{"compound": "monoclinic InSeS", "space_group": "C2/m", "method": "vdW-DF2", "unit-cell volume [Å³]": 320.2, "number of formula units Z": 4}
{"compound": "orthorhombic ordered Al0.5In0.5N", "space_group": "Pmn21", "method": "PET-OMat-S (machine-learned potential)", "unit-cell volume (8 atoms) [Å³]": 104.5}
{"compound": "hexagonal Ni2SbTe2", "space_group": "P63/mmc", "method": "r2SCAN meta-GGA", "unit-cell volume (10 atoms) [Å³]": 217.3, "volume per atom [Å³]": 21.73}
{"compound": "tetragonal MgCd2Hg2Se5", "space_group": "I-4m2", "method": "r2SCAN meta-GGA", "unit-cell volume [Å³]": 571.8, "number of formula units Z": 2}
{"compound": "tetragonal CaLa4Y", "space_group": "P4/mmm", "method": "r2SCAN meta-GGA", "unit-cell volume [Å³]": 225.1, "number of atoms in the cell": 6, "volume per atom [Å³]": 37.52}
{"compound": "orthorhombic LuPb", "space_group": "Cmcm", "method": "DFT (PBEsol)", "unit-cell volume [Å³]": 213.3, "number of atoms in the cell": 8}
{"compound": "L12 Ni3Fe", "space_group": "Pm-3m", "method": "MACE-MPA-0 (machine-learned potential)", "unit-cell volume [Å³]": 44.64, "number of atoms in the cell": 4}
{"compound": "RbAg2NbS4", "space_group": "I222", "method": "r2SCAN+rVV10", "unit-cell volume (Z = 2) [Å³]": 400.2}
{"compound": "Zr2Au3Al2", "space_group": "C2/m", "method": "r2SCAN meta-GGA", "unit-cell volume (Z = 2) [Å³]": 254.2}
{"compound": "RhPdZnAl", "space_group": "P4mm", "method": "r2SCAN meta-GGA", "unit-cell volume (4 atoms) [Å³]": 54.37}
{"compound": "orthorhombic Fe2Al2As2O9", "space_group": "Pbam", "method": "r2SCAN+U", "unit-cell volume (Z = 2) [Å³]": 351.9}
{"compound": "Pb3Ti2ZrO9", "space_group": "P4/mmm", "method": "MACE-MPA-0 (machine-learned potential)", "unit-cell volume [Å³]": 200.9, "number of atoms in the cell": 15}
{"compound": "tetragonal RhAuCd4", "space_group": "P4/mmm", "method": "DFT (PBEsol)", "unit-cell volume [Å³]": 128.8, "number of formula units Z": 1, "volume per atom [Å³]": 21.47}
{"compound": "BiOsO4", "space_group": "C2/c", "method": "HSE06 hybrid DFT", "unit-cell volume (Z = 4) [Å³]": 306.7}
{"compound": "wurtzite SiC", "method": "MACE-MPA-0 (machine-learned potential)", "unit-cell volume [Å³]": 42.48, "number of atoms in the cell": 4}
{"compound": "Hf2WSi2", "space_group": "P4/mbm", "method": "r2SCAN meta-GGA", "unit-cell volume (10 atoms) [Å³]": 165.0, "volume per atom [Å³]": 16.50}
{"compound": "Ti3MoCo2", "space_group": "Cmmm", "method": "PET-OMat-S (machine-learned potential)", "unit-cell volume [Å³]": 337.0, "number of atoms in the cell": 24}
{"compound": "La6Co13Sn", "space_group": "I4/mcm", "method": "r2SCAN meta-GGA", "unit-cell volume [Å³]": 1523, "number of atoms in the cell": 80}
{"compound": "η2-AlCu", "method": "DFT (PBEsol)", "unit-cell volume [Å³]": 272.1, "number of atoms in the cell": 20}
{"compound": "tetragonal Er4UC4", "space_group": "I4/m", "method": "r2SCAN meta-GGA", "unit-cell volume (18 atoms) [Å³]": 309.8, "volume per atom [Å³]": 17.21}
{"compound": "triclinic KNa2YBr5Cl", "space_group": "P1", "method": "PET-MAD-S 1.6 (machine-learned potential)", "unit-cell volume (10 atoms) [Å³]": 323.9, "volume per atom [Å³]": 32.39}
{"compound": "cubic SrCaSc4O8", "space_group": "F-43m", "method": "MS1", "unit-cell volume [Å³]": 788.8, "number of formula units Z": 4}
{"compound": "rhombohedral ZnGaAsS", "space_group": "R3m", "method": "PET-MAD-S 1.6 (machine-learned potential)", "unit-cell volume (hexagonal axes, 12 atoms) [Å³]": 256.4}
{"compound": "cubic LiHfIrSi", "space_group": "F-43m", "method": "r2SCAN meta-GGA", "unit-cell volume (16 atoms) [Å³]": 231.6}
{"compound": "monoclinic GaTaO4", "space_group": "C2/m", "method": "r2SCAN meta-GGA", "unit-cell volume [Å³]": 300.2, "number of formula units Z": 4, "volume per atom [Å³]": 12.51}
{"compound": "triclinic C10H20CaN2O8S2", "space_group": "P-1", "method": "r2SCAN+rVV10", "unit-cell volume (43 atoms) [Å³]": 387.4}
{"compound": "orthorhombic Li2VF4", "space_group": "Imma", "method": "r2SCAN meta-GGA", "unit-cell volume (28 atoms) [Å³]": 294.0, "volume per atom [Å³]": 10.50}
{"compound": "hexagonal Cs3AgO", "space_group": "P63/mmc", "method": "HSE06 hybrid DFT", "unit-cell volume [Å³]": 441.3, "number of atoms in the cell": 10}
{"compound": "orthorhombic VO", "space_group": "Pmmn", "method": "r2SCAN+U", "unit-cell volume (4 atoms) [Å³]": 40.04}
{"compound": "orthorhombic La3Ru", "space_group": "Pnma", "method": "r2SCAN meta-GGA", "unit-cell volume [Å³]": 498.4, "number of formula units Z": 4}
{"compound": "trigonal PdNi", "space_group": "P-3m1", "method": "DFT (PBEsol)", "unit-cell volume (4 atoms) [Å³]": 50.93}
{"compound": "MgAgCl3", "space_group": "P-31m", "method": "PET-MAD-S 1.6 (machine-learned potential)", "unit-cell volume [Å³]": 237.1, "number of formula units Z": 2}